C2H12N6O8S2Zn (space group I-42d) was studied in r2SCAN and r2SCAN+rVV10, where its refractive indices for light polarised (across c) equals 1.533 and its refractive indices for light polarised (along c) equals 1.537.

Within r2SCAN meta-GGA, 4H-tin disulfide (space group P6_3mc, hexagonal) is found to have a refractive indices for light polarised (across c) of 2.726 and a refractive indices for light polarised (along c) of 2.257. When SnS2 (P-3m1) is measured, the refractive index is 2.85 (in the basal plane) and the refractive index is 2.16 (along c).